First-principles data

Within r²SCAN, interstitial He diffusion in bulk 2H-WS2 (q=0) is found to have a ΔEm for migration in the (0 0 1) plane of 0.95 eV.
orthorhombic Zr3BN in Cmcm, orthorhombic was studied in r²SCAN, where its mean atomic volume equals 15.0 Å³ per atom.